Simulation summary

CHGNet 0.3.0 (machine-learned potential) predicts that yavapaiite-type BaGeP2O8 (C2/m) has a cell volume (Z = 2) of 327.2 Å³.
r²SCAN gives FeB-type YNi a cell volume V of 161.0 Å³ and a number of atoms in the cell of 8.
r2SCAN+U gives Rb3CoO3Br (P-1) a unit cell volume of 379.7 Å³ and a number of formula units Z of 2.
PBE+U gives Sr2Co2VF12 (P-1) a cell volume V (Z = 1) of 231.2 Å³.
PBEsol gives TaCo3S4 (P-43m) (remark: not the ground state; doubtful: the run may have ended in a false, metastable or unconverged electronic or spin state) a conventional cell volume (8 atoms) of 143.9 Å³.
PET-MAD-S 1.6+D3(BJ) (machine-learned potential) predicts that luzonite-type In0.25Ga0.75N has a cell volume (8 atoms) of 97.93 Å³ and a volume per atom of 12.24 Å³.
r²SCAN gives CuZnBS3 (C2221) a unit cell volume (24 atoms) of 378.5 Å³ and a volume per atom of 15.77 Å³.
r2SCAN+U gives Mn-cordierite (Mn2Al4Si5O18) a unit cell volume (116 atoms) of 1607 Å³ and a volume per atom of 13.85 Å³.
r2SCAN+rVV10 predicts that cubic ScN has a volume of the unit cell (Z = 4) of 90.40 Å³ and a volume per atom of 11.30 Å³.
PET-OMat-S (machine-learned potential) predicts that Fe6GaSi (R-3m) has a volume of the conventional unit cell (hexagonal axes) of 272.7 Å³, a number of formula units Z of 3 and a volume per atom of 11.36 Å³.
PET-MAD-S 1.6 (machine-learned potential) predicts that ScSi2NbTe8 (Cm) has a volume of the conventional unit cell (Z = 2) of 705.4 Å³.
r²SCAN predicts that LaIr3B (R3m) has a cell volume (hexagonal axes) of 1424 Å³ and a number of formula units Z of 18.